Simulation summary

- orthorhombic Ca3Mn2O7 (Cmc21, orthorhombic): r2SCAN+U bulk elastic modulus 165 GPa
- NdPdSb (P63/mmc, hexagonal): r2SCAN bulk elastic modulus 90 GPa
- ilmenite-type ZnSiO3 (R-3, rhombohedral): r2SCAN bulk elastic modulus 215 GPa [lab value: bulk modulus 216 GPa (ilmenite, static compression XRD)]
- Ti2ZnIn (P4/mmm, tetragonal): PBEsol bulk elastic modulus 115 GPa
- SrPdPtBi2 (P21/m, monoclinic): r2SCAN+rVV10 bulk elastic modulus 81 GPa
- Hf6AgAs2 (P-62m): r2SCAN bulk elastic modulus 138 GPa
- Ag32Sn7TcSe32 (Cm): r2SCAN+rVV10 bulk elastic modulus 43 GPa
- Ti2B2C (P63/mmc, hexagonal): r2SCAN bulk elastic modulus 255 GPa
- MgRh2Al (P4/mmm, tetragonal): r2SCAN bulk elastic modulus 163 GPa
- tetragonal SiS2 (I-42d, tetragonal): PET-OMat-S (machine-learned potential) bulk elastic modulus 24 GPa
- MgCuP (P4/nmm): PET-OMAD-S (machine-learned potential) bulk elastic modulus 93 GPa
- Y5V2O12 (P-1, triclinic): r2SCAN+U bulk elastic modulus 159 GPa